{"compound": "La4AsS7", "space_group": "P-4m2, #115", "method": "DFT-r2SCAN", "unit cell volume [Å³]": 276.3, "number of atoms in the cell": 12}